Simulation summary

Q: What does AM05 give for BeZnB (space group F-43m)?
A: The density of states within about 0.2 eV of the Fermi energy is 0.265 states/eV per atom, the mean Fermi speed is 9.941 10⁵ m/s, the shear modulus (VRH average) is 93.31 GPa, the VRH-averaged elastic modulus E is 229.8 GPa, the elastic constant C11 is 262.4 GPa and the elastic constant C12 is 82.85 GPa.

Task: estimate the r2SCAN result for Zr5VRu4(101) surface (space group P4/mmm) (12.7 Å thick film).
Answer: density of states within about 0.2 eV of the Fermi energy 0.428 states/eV per atom and largest on-site spin moment 2.373 μ_B

Q: What does PBEsol give for Y2IrAgC (space group P4/mmm)?
A: The density of states within about 0.2 eV of the Fermi energy is 0.318 states/eV per atom, the shear modulus (VRH average) is 63.16 GPa, the VRH-averaged elastic modulus E is 162.3 GPa, the elastic constant C11 is 217.6 GPa, the elastic constant C12 is 34.30 GPa and the elastic constant C13 is 62.91 GPa.

Q: What does r2SCAN+rVV10 give for TiAl (space group Pnma)?
A: The density of states within about 0.2 eV of the Fermi energy is 0.559 states/eV per atom.